DFT results

At the CHGNet 0.3.0 (machine-learned potential) level, tetragonal VNbO4 [#113] shows a volume of the conventional unit cell (12 atoms) of 138.9 Å³ and a volume per atom of 11.58 Å³.
According to r2SCAN, orthorhombic In2AlN3 [#71] has a volume of the conventional unit cell (12 atoms) of 135.0 Å³.
According to r2SCAN, tetragonal TaAg2In [#99] has a volume of the conventional unit cell of 73.08 Å³ and a number of atoms in the cell of 4.
At the r2SCAN level, rhombohedral Cs2W6Br3Cl11 [#146] shows a volume of the conventional unit cell (hexagonal axes) of 2027 Å³, a number of formula units Z of 3 and a volume per atom of 30.71 Å³.
According to PBEsol, tetragonal CaMg2Cu2 [#139] has a volume of the conventional unit cell (10 atoms) of 200.6 Å³ and a volume per atom of 20.06 Å³.
At the PBE0 level, orthorhombic ZrSi2 [#63] shows a volume of the conventional unit cell (12 atoms) of 198.2 Å³.
According to PET-OMat-S (machine-learned potential), hexagonal ZrRuSi [#189] has a volume of the conventional unit cell of 144.4 Å³, a number of formula units Z of 3 and a volume per atom of 16.04 Å³.
At the r2SCAN level, SrMg3In [I4mm] shows a volume of the conventional unit cell (10 atoms) of 289.5 Å³ and a volume per atom of 28.95 Å³.
According to vdW-DF-cx, w-AlN has a volume of the conventional unit cell of 42.12 Å³, a number of atoms in the cell of 4 and a volume per atom of 10.53 Å³.
According to r2SCAN, KPS3 [Immm] has a volume of the conventional unit cell (Z = 4) of 530.4 Å³ and a volume per atom of 26.52 Å³.
At the PBEsol level, cubic CoGaAl [#216] shows a volume of the conventional unit cell (12 atoms) of 176.9 Å³ and a volume per atom of 14.74 Å³.
According to PET-OMat-S (machine-learned potential), monoclinic Mn3CoPtNi5 [#6] has a volume of the conventional unit cell of 121.9 Å³ and a number of atoms in the cell of 10.